DFT results

Task: estimate the MACE-MPA-0 (machine-learned potential) result for AlZrCN in R3m.
Answer: lowest optical phonon at the zone centre (negative if imaginary) 160.2 cm⁻¹

Q: What does GFN1-xTB (tight binding) give for Mo substituting for W in WS3 in Pm-3m (1 in 8)?
A: The theoretical gap between filled and empty levels is 0.000 eV.

Q: What does rigid-ion Morse (force field) give for MgZn5O6 in Cm?
A: The lowest optical phonon at the zone centre (negative if imaginary) is 97.10 cm⁻¹.

Task: estimate the r2SCAN result for beryllium carbonate (BeCO₃) in #19.
Answer: density 2.26 g/cm³, energy above competing phases 31 meV/atom and cohesive energy 6.02 eV/atom

Q: What does r2SCAN+D4 give for Pt2TeIBr in Imm2?
A: The density is 8.40 g/cm³ and the energy above competing phases is 39 meV/atom.

Q: What does PBE+D3(BJ) give for T2-MgAl₂C₂ (biaxial ε_∥ = -0.8%, (112̄0) plane)?
A: The hole mass (harmonic mean over directions) is 0.616 m_e, the energy relative to the unstrained cell is 1.545 meV/atom and the mean in-plane stress, positive in tension is -2.568 GPa.

Q: What does PET-OMAD-S (machine-learned potential) give for HfWAlC in #187 (remark: without LO-TO splitting)?
A: The top optical phonon is 656 cm⁻¹.

Task: estimate the r2SCAN result for Ge2SiN4 in Pm (remark: doubtful).
Answer: hole mass (harmonic mean over directions) 5.715 m_e